| compound | space group | case | method | remark | result |
|---|---|---|---|---|---|
| AuBS2 | C2/c | - | r2SCAN+rVV10 | - | m_h* (DOS) 1.2 m₀; valence-band effective DOS at 300 K 3.3e+19 per cm³; ΔE(VB1–VB2) 0.95 eV |
| Cu4LaY | Immm | - | r²SCAN | - | C_abs/V of a small sphere in water (400–700 nm) 27 μm²/μm³; C_abs/V of a small sphere in water (700–1350 nm) 3.3 μm²/μm³ |
| LiMoS2 | P-1 | - | HSE06 with spin–orbit coupling | - | undoped Seebeck coefficient at 900 K -445 μV/K |
| CrO4Tm | I4122 | - | r2SCAN+U | - | T_C without 4f moments 49 K; magnetic ordering temperature in the mean-field approximation with 4f moments omitted 69 K; Weiss temperature neglecting the 4f magnetic moments 69 K; magnon band width 68 meV; spin-wave exchange stiffness D 103 meV Å²; exchange stiffness constant 0.54 pJ/m |
| CSi5 | R32 | -0.5% equibiaxial strain in (0001) | HSE | - | lattice parameter a 6.134 Å; c 17.61 Å; mass per unit volume 2.646 g/cm3; mean distance to the closest neighbouring atom 2.023 Å; minimum first-shell distance around C 1.729 Å; distance from carbon to the furthest atom in its first coordination sphere 1.729 Å |
| Ta4NbWC3 | P3m1 | - | GGA-PBEsol | - | electron-phonon resistivity at 300 K 16.8 uOhm cm |
| Ti6ZnSn | P-6m2 | - | r²SCAN | - | bare plasma frequency ω_pl 1.61 eV; rms band velocity at the Fermi level 2.03 ×10⁵ m/s; ρ_0λ product 41.1 ×10⁻¹⁶ Ω m²; minimum plasma frequency 1.40 eV; maximum plasma frequency 1.97 eV; ρ_0λ along the best axis 30.4 ×10⁻¹⁶ Ω m² |
| B2H2In2Na2O18P4 | P21/c | - | r²SCAN | - | principal component of the electric field gradient at the sodium site -0.51 ×10²¹ V/m²; quadrupole asymmetry parameter for sodium 0.36; absolute value of the nuclear quadrupole coupling constant of sodium 1.28 MHz; highest zero-field quadrupole resonance frequency of the Na nuclei 0.653 MHz; principal component of the electric field gradient at the indium site -1.14 ×10²¹ V/m²; quadrupole asymmetry parameter for indium 0.99 |
| MgRu2Si2 | I4/mmm | - | r²SCAN | - | principal component of the electric field gradient at the magnesium site -1.62 ×10²¹ V/m²; quadrupole asymmetry parameter for magnesium 0.00; absolute value of the nuclear quadrupole coupling constant of magnesium 7.78 MHz; highest zero-field quadrupole resonance frequency of the Mg nuclei 2.33 MHz; principal component of the electric field gradient at the ruthenium site 8.72 ×10²¹ V/m²; quadrupole asymmetry parameter for ruthenium 0.00 |
| F7SnY | P21/c | hole carriers | r2SCAN with spin–orbit coupling | The holes are so heavy that they may hop rather than move in bands, which the calculation assumes | peak τ-scaled power factor σS²/τ at 300 K 2.1 ×10¹⁰ W/(m K² s); peak τ-scaled power factor σS²/τ at 600 K 2.0 ×10¹⁰ W/(m K² s); peak τ-scaled power factor σS²/τ at 900 K 2.3 ×10¹⁰ W/(m K² s) |
| C12H10Cl3N2Sb | P-1 | - | r2SCAN+rVV10 | - | C24 -0.9 GPa; C25 -1.9 GPa; C26 21.9 GPa; C34 0.0 GPa; C35 0.2 GPa; C36 -5.0 GPa |
| C16H28N2O2Hg | C2 | - | HSE06+D3 | - | average volume per atom 8.8 A^3/atom |
| Ag3RbS2 | C2/m | H interstitial (H_i) | HSE | further charges may be stable | ε(+/-) − E_v 1.07 eV; E_c − ε(+/-) 0.07 eV |
| Np3(SH)S5 | Cmc21 | - | r²SCAN | - | centroid of the occupied S 3p PDOS (E_F = 0) -2.89 eV |
| Mg5S2Te3 | I-4m2 | - | SCAN+rVV10 | - | electron effective mass m* 0.23 m₀ |
| CuTi2As3 | P-4m2 | - | GGA-PBEsol | - | average volume per atom 15.6 A^3/atom |
| In2Se4Te | I4/m | - | r2SCAN+rVV10 | - | principal component of the electric field gradient at the indium site -5.30 ×10²¹ V/m²; quadrupole asymmetry parameter for indium 0.00; absolute value of the nuclear quadrupole coupling constant of indium 98.9 MHz; highest zero-field quadrupole resonance frequency of the In nuclei 16.5 MHz; principal component of the electric field gradient at the tellurium site -126 ×10²¹ V/m²; quadrupole asymmetry parameter for tellurium 0.00 |
| CsF3H | P21/c | - | r²SCAN | - | ΔE(VB1–VB2) 0.00 eV |
| Ce3PuO4Cl4 | P4mm | - | r2SCAN+U | - | Pu local moment 4.39 Bohr magnetons |
| Ca2Cu3Si | Cm | - | r²SCAN | - | C_abs/V of a small sphere in water (400–700 nm) 20 μm²/μm³; C_abs/V of a small sphere in water (700–1350 nm) 4.9 μm²/μm³ |
| AsGa | P42/mnm | temp. 600 K | r2SCAN+rVV10 | - | cubic force at classical thermal amplitudes (% of harmonic) 25; 100 × τ_4ph⁻¹/τ_total⁻¹ for heat-carrying modes 19; percentage contribution of tunneling to thermal conductivity 1 |
| CdTe3Zn2 | Cc | - | DD-RSH-CAM | - | calculated lowest direct bandgap 2.266 eV |
| GaN2Y | Pmc21 | - | HSE | - | lattice thermal conductivity along the a axis at 300 K from the Boltzmann transport equation with HSE06 20.90 W/mK; bb component of the lattice thermal conductivity tensor at 300 K (BTE with HSE06 force constants) 12.51 W/mK; lattice thermal conductivity along the c axis at 300 K (BTE, HSE06) 20.87 W/mK; phonon mean free path at 50% cumulative lattice thermal conductivity at 300 K (BTE, HSE06) 49.0 nm; average lattice thermal conductivity without isotope scattering at 300 K from the Boltzmann transport equation using HSE06 18.25 W/mK; fractional four-phonon scattering rate Γ_4/Γ_tot of heat-carrying phonons at 300 K from the HSE06 Boltzmann transport equation (BTE) 7.2 % |
| AgAuSn2Sr | I-4m2 | - | r²SCAN | - | principal component of the electric field gradient at the tin site 7.76 ×10²¹ V/m²; quadrupole asymmetry parameter for tin 0.59 |
| BaZn2As2 | P-3m1 | - | r²SCAN | - | electron effective mass m* 0.14 m₀ |
| C13H17BrCl2N2OPtS | P-1 | - | r2SCAN+rVV10 | - | calculated band gap 3.77 eV |
| Br4Nb3Se8 | Ccce | - | r2SCAN+rVV10 | - | maximum local magnetic moment 0.40 Bohr magnetons; magnetic polarization J 0.00 T; energy gain of the FM state over the most stable alternative spin configuration -2 meV per magnetic atom |
| Ba6As2PO | P21/c | - | r2SCAN+rVV10 | - | D(E_F) 0.32 per eV per atom |
| H3O5Re | P-1 | - | r2SCAN+rVV10 shifted to the HSE06 gap | - | direct absorption onset at α = 1 μm⁻¹ 5.63 eV; calculated offset of the absorption onset above the band gap 0.04 eV; direct absorption onset at α = 10 μm⁻¹ 5.75 eV; absorption coefficient at 589 nm from direct transitions 0.00 per μm; η_max of an ideal 0.5 μm thick solar cell (direct transitions only) 0.0 % |
| Sc3TaRu4 | I4/mmm | - | r²SCAN | - | absolute value of the nuclear quadrupole coupling constant of ruthenium 6.35 MHz; highest zero-field quadrupole resonance frequency of the Ru nuclei 1.85 MHz |
| zircon-type NdO4V | - | conduction electrons | r2SCAN with spin–orbit coupling | - | Seebeck coefficient S at T = 900 K and doping concentration 1e+18 cm⁻³ -653 μV/K; Seebeck coefficient S at T = 900 K and doping concentration 1e+19 cm⁻³ -455 μV/K; Seebeck coefficient S at T = 900 K and doping concentration 1e+20 cm⁻³ -262 μV/K; Seebeck coefficient S at T = 900 K and doping concentration 1e+21 cm⁻³ -98 μV/K |
| InSnVF6 | P1 | - | r2SCAN+U+rVV10 and HSE06 | - | maximum e_33 over all directions 0.65 C/m²; max. longitudinal piezo coefficient d 17.5 pC/N; highest piezoelectric d constant for shear deformation 26.4 pC/N; hydrostatic charge coefficient d_h (absolute value) 18.5 pC/N; largest longitudinal piezoelectric voltage constant 151 mV m/N; highest thickness coupling coefficient k_t² 7.0 % |